DFT results

Within mBEEF, LiZrPdIn (P-43m) is found to have a volume of the conventional unit cell (Z = 4) of 277.5 Å³ and a volume per atom of 17.35 Å³.

Ti4AlC3 (P63/mmc) was studied in DFT (PBE), where its unit cell volume equals 194.1 Å³, its number of formula units Z equals 2 and its volume per atom equals 12.13 Å³.

Within MACE-MPA-0 (machine-learned potential), Pd5Ag4 (I4/mmm) is found to have a conventional cell volume of 297.5 Å³, a number of atoms in the cell of 18 and a volume per atom of 16.53 Å³.

MgHfCu4 (F-43m) was studied in MS0, where its unit cell volume equals 331.9 Å³, its number of atoms in the cell equals 24 and its volume per atom equals 13.83 Å³.

CdSbAs (R3m) was studied in r²SCAN+rVV10, where its volume of the conventional unit cell (hexagonal axes, 9 atoms) equals 221.6 Å³.

Within HSEsol, CdBe5S5Se (P3m1) is found to have a conventional cell volume (Z = 1) of 192.6 Å³.

Within DFT (PBEsol), Cr3C2 (Cmcm) is found to have a unit cell volume of 173.5 Å³ and a number of formula units Z of 4.

Al2Mo5 (R-3m) was studied in PET-OMat-S (machine-learned potential), where its cell volume V (hexagonal axes) equals 327.8 Å³ and its number of atoms in the cell equals 21.

BeCd7PbSi7As12P4 (P1) was studied in B3LYP, where its conventional cell volume (32 atoms) equals 776.0 Å³.

Cs2YBiS4 (P2/m) was studied in PET-OMAD-S (machine-learned potential), where its cell volume V (Z = 1) equals 229.7 Å³ and its volume per atom equals 28.72 Å³.

Within r2SCAN meta-GGA, GaAl (P63/mmc) is found to have a unit cell volume of 132.2 Å³ and a number of formula units Z of 4.

WRuRhPt (Pmmm) was studied in PET-OMat-S (machine-learned potential), where its unit cell volume (4 atoms) equals 58.73 Å³.

Within r2SCAN meta-GGA, Ni2CrMoO8 (Amm2) is found to have a volume of the conventional unit cell of 285.1 Å³, a number of atoms in the cell of 24 and a volume per atom of 11.88 Å³.

Within PET-OMat-S (machine-learned potential), D022-TiGa3 (I4/mmm) is found to have a unit-cell volume of 127.2 Å³ and a number of atoms in the cell of 8.

Ir3Pt2Ni (P-1) was studied in HSE06 hybrid DFT, where its unit cell volume (6 atoms) equals 83.12 Å³ and its volume per atom equals 13.85 Å³.

Within DFT (PBEsol), InAl2 (I4/mmm) is found to have a unit-cell volume of 116.3 Å³, a number of atoms in the cell of 6 and a volume per atom of 19.38 Å³.